DFT results

TiNiSi-type CoMnSi
functional: r2SCAN+DMFT at 600 K with a fixed double counting
daylight transmittance of a metal's 10 nm film by DMFT: 28 %
paramagnet's gap in DMFT's optics: 0.0 eV
weight of the conductivity under 0.5 eV by DMFT, as a share of the bands': 96 %
absorption coefficient at 5000 nm by DMFT: 22.0 per μm
reflectance at 5000 nm by DMFT: 80 %
solar absorptance of a flat surface by DMFT: 45.1 %

hexagonal GaCo4Tb in P6/mmm, No. 191
functional: r2SCAN+DMFT at 600 K with a fixed double counting
remark: 4f levels left out
daylight transmittance of a metal's 10 nm film by DMFT: 23 %
paramagnet's gap in DMFT's optics: 0.0 eV
weight of the conductivity under 0.5 eV by DMFT, as a share of the bands': 91 %
absorption coefficient at 5000 nm by DMFT: 29.7 per μm
reflectance at 5000 nm by DMFT: 84 %
solar absorptance of a flat surface by DMFT: 35.3 %